DFT results

Compound; Symmetry; Functional; Remark; Result
ZnF2(110) (rutile structure) with an Au(111) overlayer; -; r2SCAN+rVV10; this method failed a lab check: a work of adhesion's change between two substrates; "W_sep 0.52 J/m^2; work of adhesion (limited to the metal's work of cohesion) 0.52 J/m^2; wetting angle θ 125 degrees"
GeSi4H2Br; #12; r2SCAN+rVV10; -; cell volume per atom 20 A^3/atom